With revPBE+D3(BJ), we obtain for monoclinic ordered In0.5Ga0.5P (space group Cm) a unit cell volume (24 atoms) of 541.1 Å³.

Calculations on trigonal Ga2AlN3 (space group P-3m1) with DFT-PBEsol yield a unit cell volume (Z = 1) of 54.23 Å³.

Calculations on Heusler Co2MnSi (space group Fm-3m) with DFT-r2SCAN yield a unit cell volume (Z = 4) of 174.1 Å³ and a volume per atom of 10.88 Å³.

With DFT-PBEsol, we obtain for PdCoO2 delafossite a unit cell volume (hexagonal axes) of 120.9 Å³ and a number of formula units Z of 3.

Calculations on rhombohedral NaLiTaNbO6 (space group R3) with DFT-PBEsol yield a unit cell volume (hexagonal axes) of 339.4 Å³ and a number of formula units Z of 3.

Calculations on tetragonal Sc2PdCu (space group P4/mmm) with DFT-PBEsol yield a unit cell volume of 67.98 Å³, a number of atoms in the cell of 4 and a volume per atom of 17.00 Å³.

With DFT-PBEsol, we obtain for tetragonal CrMnPt6 (space group P4/mmm) a unit cell volume of 115.8 Å³ and a number of formula units Z of 1.

With DFT-r2SCAN, we obtain for hexagonal Pt5Cu (space group P-6m2) a unit cell volume of 89.03 Å³ and a number of formula units Z of 1.